Simulation summary

magnesium fluoride (MgF₂) (space group Pa-3); r2SCAN; lowest optical phonon at the zone centre (negative if imaginary): 128.0 cm⁻¹; mean linear thermal expansion coefficient at 300 K: 11.73 10⁻⁶/K; mean Grüneisen parameter at 300 K: 1.258; heat capacity at constant pressure at 300 K: 61.05 J/(mol K); entropy at 298.15 K: 54.33 J/(mol K) [observed: MgF2 (P42/mnm): linear thermal expansion coefficient = 10.7 10⁻⁶/K (polycrystal, Irtran 1), standard entropy = 13.68 cal/(mol K) (single crystal, 298.15 K, adiabatic calorimetry); MgF2 (rutile, P42/mnm): Grüneisen parameter = 1.207 (298 K, using Hill average bulk modulus, pulse ultrasonic); MgF2 (tetragonal, P42/mnm): heat capacity = 63.77 J/(mol K) (single crystal)]
AlCdAsS (space group R3m); PBEsol; lowest optical phonon at the zone centre (negative if imaginary): 54.64 cm⁻¹; mean linear thermal expansion coefficient at 300 K: 4.847 10⁻⁶/K; mean Grüneisen parameter at 300 K: 0.610; heat capacity at constant pressure at 300 K: 90.44 J/(mol K); entropy at 298.15 K: 125.80 J/(mol K)